Computed values

| formula | symmetry | functional | result |
|---|---|---|---|
| ordered SnS1.25Te0.75 | R3m | DFT-r2SCAN | cell volume V (hexagonal axes, 36 atoms) 1003 Å³; volume per atom 27.86 Å³ |
| Hf3CdHg2Ga6 | C2/m | DFT-r2SCAN | cell volume V 432.7 Å³; number of formula units Z 2 |
| BaAlGeF | P4/nmm | DFT-PBEsol | cell volume V 171.7 Å³; number of formula units Z 2; volume per atom 21.46 Å³ |
| HfIr | P4/mmm | vdW-DF3-opt1 | cell volume V (Z = 1) 34.01 Å³; volume per atom 17.00 Å³ |
| Ti5NbBi2 | I4/mmm | DFT-r2SCAN | cell volume V 302.6 Å³; number of atoms in the cell 16 |
| In4P2AsSb | I-4 | rSCAN | cell volume V (16 atoms) 454.1 Å³ |
| PbH4 | Cmcm | DFT (LDA) | cell volume V (20 atoms) 211.6 Å³ |
| GaGeAsSe | R3m | r2SCAN+rVV10 | cell volume V (hexagonal axes) 293.5 Å³; number of atoms in the cell 12 |